First-principles data

With r2SCAN+U, we obtain for Cs3Li2PuBr8 [P-3m1] a sizes of spin moments (with spin-orbit coupling, Pu) of 4.63 μB and a net spin moment (with spin-orbit coupling) of 4.86 μB per formula unit.
Calculations on Sn2GeTe3 [Pnma] with DFT-r2SCAN yield a bulk modulus of 19 GPa.
Calculations on cubic perovskite BaBiO3 (under 2 GPa pressure) with vdW-DF2 yield a bulk modulus of 105 GPa. Measurements on BaBiO3 (C2/m) find a bulk modulus of 157 GPa (high-pressure X-ray diffraction).
Calculations on Ca2Mg2Cu [Cmc21] with DFT-r2SCAN yield a width of hyperbolic range of 0.00 eV and a mean interband ε2 from 800 to 2500 nm of 51.
Calculations on CdAtBr [P21/m] with r2SCAN+rVV10 shifted to the HSE06 gap yield a calculated onset above band gap of 0.26 eV, an onset of direct absorption at 10 per μm of 3.58 eV, a direct absorption at 589 nm of 0.00 per μm and an efficiency of an ideal solar cell 0.5 μm thick by direct absorption of 9.4 %.
Calculations on Ir3Sn4 [R-3m] with DFT-PBEsol yield a formation energy of -0.2 eV per atom.
Calculations on MoMnPt2 [P4/mmm] with DFT-r2SCAN yield a shear modulus of 128 GPa, a Young's modulus of 321 GPa, a Poisson ratio of 0.26, a density of 15 g/cm³, a hydrostatic bulk modulus of 221 GPa and a universal anisotropy index of 0.39.
Calculations on Ga2VO4 [Imma] with r2SCAN+U yield a log moment slope with log volume of 0.16 and a hydrostatic bulk modulus of 198 GPa.
With r2SCAN+rVV10, we obtain for melt-quenched amorphous Hf0.75Lu0.25O1.875 (remark: a learned potential made the glass; this method failed its lab check; its conductivities tend to be low) a Allen-Feldman thermal conductivity (100 K) of 0.404 W/(m K), a Allen-Feldman thermal conductivity (150 K) of 0.550 W/(m K), a Allen-Feldman thermal conductivity (200 K) of 0.660 W/(m K), a Allen-Feldman thermal conductivity (250 K) of 0.740 W/(m K), a Allen-Feldman thermal conductivity (400 K) of 0.868 W/(m K) and a Allen-Feldman thermal conductivity (500 K) of 0.907 W/(m K).
Calculations on Ba2Ge [Pnma] with r2SCAN shifted to the HSE06 gap yield a calculated onset above band gap of 0.08 eV, an onset of direct absorption at 10 per μm of 1.21 eV, a direct absorption at 589 nm of 59 per μm and an efficiency of an ideal solar cell 0.5 μm thick by direct absorption of 5.3 %.
Calculations on Mg4La4BiAs3O2 [Amm2] with optB86b-vdW (remark: doubtful: it includes the strain energy of another functional's geometry) yield a formation energy of -1.5 eV per atom.
Calculations on Zn on Sn's site in Zn2SnSiN4 [Pmn21] (in equilibrium with the phases into which the crystal would decompose) with r2SCAN with HSE06 band edges (remark: further charges may be stable) yield a formation energy with Fermi level at valence band top (charge -1) of 3.72 eV and a formation energy with Fermi level at valence band top (charge -2) of 4.76 eV.
Calculations on BaPtSb [P-6m2] with r2SCAN+rVV10 yield a unscreened plasma energy of free electrons of 4.31 eV, a least unscreened plasma energy over polarisations of 1.66 eV, a lowest plasmon of 2.95 eV, an interband onset of 0.40 eV, a width of clear window above plasmon of 0.00 eV and a plasmonic quality −ε1/ε2 at 633 nm of 0.43.
With Boltzmann transport with scattering in proportion to the density of states (r2SCAN's bands fitted to HSE06's, with spin-orbit coupling), we obtain for AgGe2SbTe4 [R-3m] (temperature: 600, bands: hse06, doping: 21) a Seebeck coefficient with 10²¹ electrons per cm³ at 600 K, with scattering in proportion to the density of states of -14 μV/K and a Seebeck coefficient with 10²¹ holes per cm³ at 600 K, with scattering in proportion to the density of states of 42 μV/K.
With DFT-HSE06, we obtain for K3VCl7 [Cm] a calculated least direct gap of 2.23 eV.
With DFT-PBEsol, we obtain for Tl2CdZnF6 [P4/mmm] (at 8 GPa) (remark: without LO-TO splitting) a highest zone-center phonon frequency of 585 cm⁻¹.